crystal, symmetry, method, remark, result
AlGaBN3, "Imm2, No. 44", HSE06 hybrid DFT, -, lowest zone-centre optic mode frequency (negative when imaginary) 213.0 cm⁻¹
PtMg2Si, "P6_3/mmc, No. 194", r²SCAN + SOC, "The undoped crystal's own electrons and holes change the coefficient by 10 μV/K or more up to 10²¹ per cm³ at 300 K, up to 10²¹ at 600 K and up to 10²¹ at 900 K, and the second set's often at heavier doping and lower temperature too. Those values hang on the overlap, and on giving electrons and holes the same relaxation time", relaxation-time-normalized electrical conductivity of the undoped crystal parallel to the a axis at 300 K 530 ×10¹⁸ per Ω m s; relaxation-time-normalized electrical conductivity of the undoped crystal parallel to the a axis at 600 K 530 ×10¹⁸ per Ω m s; relaxation-time-normalized electrical conductivity of the undoped crystal parallel to the a axis at 900 K 530 ×10¹⁸ per Ω m s; undoped electrical conductivity over relaxation time along the c axis at 300 K 80 ×10¹⁸ per Ω m s; undoped electrical conductivity over relaxation time along the c axis at 600 K 82 ×10¹⁸ per Ω m s; undoped electrical conductivity over relaxation time along the c axis at 900 K 87 ×10¹⁸ per Ω m s